ordered Sc0.8Ga0.2N (Immm) was studied in PET-OMAD-S (machine-learned potential), where its volume of the unit cell (20 atoms) equals 216.5 Å³. CuIn2SbSe2 (I-4m2) was studied in r²SCAN, where its volume of the unit cell (12 atoms) equals 335.5 Å³. AlF5K2 (P4/mmm) was studied in PET-MAD-S 1.6 (machine-learned potential), where its volume of the unit cell (Z = 1) equals 128.2 Å³. Within r²SCAN, O4RhV (P-1) is found to have a volume of the unit cell of 119.2 Å³ and a number of formula units Z of 2. Within r2SCAN+rVV10, Cl6Cs2FeMn (C2/m) is found to have a volume of the unit cell of 1043 Å³ and a number of formula units Z of 4. CdZnTe2 (R3m) was studied in GGA-PBEsol, where its volume of the unit cell (hexagonal axes) equals 369.5 Å³, its number of formula units Z equals 3 and its volume per atom equals 30.79 Å³. Within r²SCAN, Cu2RuO5 (P1) is found to have a volume of the unit cell (16 atoms) of 162.4 Å³. AlBr4Cu (I-4) was studied in PET-MAD-S 1.6 (machine-learned potential), where its volume of the unit cell (Z = 2) equals 354.1 Å³ and its volume per atom equals 29.51 Å³. Within r²SCAN, PbSSe2Sn2 (Fmmm) is found to have a volume of the unit cell of 650.1 Å³ and a number of atoms in the cell of 24. Within Stillinger-Weber (force field), wurtzite ZnTe (P63mc) is found to have a volume of the unit cell of 113.6 Å³ and a number of atoms in the cell of 4. K2CoPt2S4 (C2/m) was studied in r²SCAN, where its volume of the unit cell (18 atoms) equals 418.7 Å³. Within HSE, CGe2Sn5 (Amm2) is found to have a volume of the unit cell of 437.5 Å³ and a number of formula units Z of 2. Hf6C5 (C2/m) was studied in LDA, where its volume of the unit cell equals 288.2 Å³ and its number of atoms in the cell equals 22. Within MACE-MPA-0+D3(BJ) (machine-learned potential), N2OZr2 (C2/m) is found to have a volume of the unit cell (Z = 4) of 278.3 Å³ and a volume per atom of 13.92 Å³. Al7Ir2Ni3Pt2 (P4/mmm) was studied in MACE-MPA-0 (machine-learned potential), where its volume of the unit cell equals 185.5 Å³, its number of formula units Z equals 1 and its volume per atom equals 13.25 Å³. Cs2FNbO3 (I4mm) was studied in GGA-PBEsol, where its volume of the unit cell equals 254.6 Å³, its number of formula units Z equals 2 and its volume per atom equals 18.18 Å³. Within GGA-PBEsol, GeSn3 (P-4m2) is found to have a volume of the unit cell of 129.2 Å³, a number of formula units Z of 1 and a volume per atom of 32.29 Å³. Within GGA-PBEsol, MoN2Zr (P-6m2) is found to have a volume of the unit cell of 43.39 Å³ and a number of formula units Z of 1. AuCu3Ga4Sc4 (Pm) was studied in r²SCAN, where its volume of the unit cell (12 atoms) equals 203.1 Å³. Cl5CoFZr (P1) was studied in r2SCAN+U, where its volume of the unit cell (8 atoms) equals 204.7 Å³. Within MS2, Li2MgSn (Fm-3m) is found to have a volume of the unit cell (16 atoms) of 291.1 Å³. ordered InP0.25As0.5Sb0.25 (I-42m) was studied in PET-OMAD-S (machine-learned potential), where its volume of the unit cell (16 atoms) equals 462.7 Å³ and its volume per atom equals 28.92 Å³. Within optB88-vdW, MgHg2ZnTe4 (R3m) is found to have a volume of the unit cell (hexagonal axes) of 817.0 Å³, a number of formula units Z of 3 and a volume per atom of 34.04 Å³. W2MoO7 (P-1) was studied in r2SCAN+U+rVV10, where its volume of the unit cell (Z = 2) equals 233.0 Å³.